TiO₂(101) (P4₂/mnm) covered by ZrNi₃(0001) (P6₃/mmc) by r2SCAN+rVV10 -> shortest interfacial contact distance 1.98 angstrom, interfacial dipole energy 0.09 eV
Sr2HoSbO6 in P21/c by r2SCAN -> frequency of the strongest IR mode 351 cm^-1, maximum IR mode intensity 979 km/mol, total IR intensity 7650 km/mol, highest polar LO phonon frequency 719 cm^-1
Sc3Ir2In in P4/mmm by r2SCAN -> L* (CIELAB colour) 75, a* (CIELAB colour) 4, CIELAB yellow-blue coordinate b* 7, metric chroma C*ab 9
Ti2PtGa in P4/mmm by r2SCAN -> net magnetization 0.00 μ_B/atom
Ge4Te3Se in R3m by r2SCAN + spin-orbit coupling -> VB spin splitting 150 meV, magnitude of the conduction-band spin splitting 44 meV, conduction-band spin-splitting constant α 0.61 eV Å
triclinic C₇H₇NS₄W in P1̄ by HSE06 -> calculated lowest direct bandgap 2.27 eV, bandgap calculated with spin–orbit coupling (SOC) 2.21 eV, calculated lowest direct bandgap including spin-orbit interaction 2.27 eV
orthorhombic Ni1 Pt1 Ru1 Ta1 in Pmmm by r2SCAN -> spontaneous magnetization 0.14 T, spin polarisation at the Fermi level -40 %
delafossite CuGaO2 in R-3m by the Wannier-Mott model (on r2SCAN's masses and permittivity) -> Wannier–Mott exciton Rydberg energy Ry* 0.198 eV, exciton radius in the hydrogenic Wannier-Mott model 6.7 angstrom
monoclinic Al2 Pt8 Si1 in C2/m by r2SCAN -> Pt 5d PDOS at EF (states/eV/Pt atom) 0.38, Al 3p PDOS at EF (states/eV/Al atom) 0.17, Si 3p PDOS at EF (states/eV/Si atom) 0.12
Zn2TiO4 in Fd-3m, holes by r2SCAN + spin-orbit coupling -> S (300 K, doping 1e+18 cm⁻³) 654 μV K⁻¹, S (300 K, doping 1e+19 cm⁻³) 456 μV K⁻¹, S (300 K, doping 1e+20 cm⁻³) 263 μV K⁻¹, S (300 K, doping 1e+21 cm⁻³) 109 μV K⁻¹
monoclinic Au1 Cu1 Pt2 in C2/m by r2SCAN -> C44 93.2 GPa, C55 46.1 GPa, C66 43.2 GPa, C15 21.2 GPa, C25 6.6 GPa, C35 -39.6 GPa
trigonal Ga1 Hf1 N1 V1 in P3̄m1 by r2SCAN -> number of electrons in occupied 5d states per Hf atom 2.8, centroid of the occupied Hf 5d PDOS (EF = 0) -3.20 eV, number of electrons in occupied 3d states per V atom 3.7, centroid of the occupied V 3d PDOS (EF = 0) -2.27 eV, number of electrons in occupied 4s states per Ga atom 1.2, centroid of the occupied Ga 4s PDOS (EF = 0) -6.35 eV
tetragonal B2 In1 Mg2 Rh5 in P4/mbm by r2SCAN -> Im ε_inter at ħω = 0.5 eV 60, Im ε_inter at ħω = 0.75 eV 47, Im ε_inter at ħω = 1 eV 24, Im ε_inter at ħω = 1.25 eV 18, Im ε_inter at ħω = 1.5 eV 15, Im ε_inter at ħω = 2 eV 17
orthorhombic Ag4 Sn4 Sr3 in Immm by r2SCAN -> plasma energy 3.39 eV, root mean square (RMS) electron velocity on the Fermi surface 4.62 ×10⁵ m/s, ρλ 21.4 ×10⁻¹⁶ Ω m², minimum unscreened plasma frequency 2.98 eV, largest principal plasma frequency 3.89 eV, product of resistivity and electron mean free path along the most favourable axis 16.6 ×10⁻¹⁶ Ω m²
tetragonal Mg1 Pd2 Sr1 Zn1 in I4̄m2 by LDA -> electronic DOS in a window of about ±0.2 eV centered on the Fermi energy 0.360 states/eV per atom
Sc2(SO4)3 in R-3c, electrons by r2SCAN + spin-orbit coupling (remark: The electrons are so heavy that they may hop rather than move in bands, which the calculation assumes) -> S (900 K, doping 1e+18 cm⁻³) -878 μV K⁻¹, S (900 K, doping 1e+19 cm⁻³) -680 μV K⁻¹, S (900 K, doping 1e+20 cm⁻³) -482 μV K⁻¹, S (900 K, doping 1e+21 cm⁻³) -285 μV K⁻¹
rhombohedral C1 In1 Nb2 in R3̄m by r2SCAN -> plasma energy 4.48 eV, root mean square (RMS) electron velocity on the Fermi surface 5.22 ×10⁵ m/s, ρλ 13.7 ×10⁻¹⁶ Ω m², minimum unscreened plasma frequency 4.42 eV, largest principal plasma frequency 4.60 eV, product of resistivity and electron mean free path along the most favourable axis 13.0 ×10⁻¹⁶ Ω m²
monoclinic B1 Pd1 Rh1 in C2/m by r2SCAN -> Im ε_inter at ħω = 3 eV 12, Im ε_inter at ħω = 5 eV 6.5
orthorhombic As1 Cu1 Na2 in Cmcm by HSE06 -> calculated band-gap energy 1.29 eV
trigonal C1 Ti1 W1 in P3̄m1 by PBEsol -> electronic DOS in a window of about ±0.2 eV centered on the Fermi energy 0.596 states/eV per atom, single-crystal elastic constant C11 466.8 GPa, single-crystal elastic constant C12 120.8 GPa, single-crystal elastic constant C13 124.0 GPa, single-crystal elastic constant C33 393.6 GPa, single-crystal elastic constant C44 15.43 GPa
triclinic C₂H₅KN₃O₄PS in P1̄, p-type carriers by HSE06 + spin-orbit coupling (remark: The holes are so heavy that they may hop rather than move in bands, which the calculation assumes) -> S (600 K, doping 1e+18 cm⁻³) 800 μV K⁻¹, S (600 K, doping 1e+19 cm⁻³) 602 μV K⁻¹, S (600 K, doping 1e+20 cm⁻³) 403 μV K⁻¹, S (600 K, doping 1e+21 cm⁻³) 201 μV K⁻¹
monoclinic C₂H₆ClNO₄S₂ in P2₁/c by r2SCAN+rVV10 -> average QTAIM atomic volume of C 10.9 Å³, average QTAIM atomic volume of H 5.8 Å³, average QTAIM atomic volume of O 17.3 Å³, average QTAIM atomic volume of N 11.0 Å³, average QTAIM atomic volume of S 5.9 Å³, average QTAIM atomic volume of Cl 26.2 Å³
monoclinic Ag2 Ga1 In8 in C2/m by r2SCAN -> Ag 4d PDOS at EF (states/eV/Ag atom) 0.046, In 5s PDOS at EF (states/eV/In atom) 0.097, In 5p PDOS at EF (states/eV/In atom) 0.32, Ga 4s PDOS at EF (states/eV/Ga atom) 0.067, Ga 4p PDOS at EF (states/eV/Ga atom) 0.23
triclinic C₁₄H₁₄Cl₂HgN₂O in P1̄, under 3 GPa by HSE06+D3 -> longest N–neighbour distance in the first coordination sphere 1.394 angstrom, ΔV/V0 -15.03 %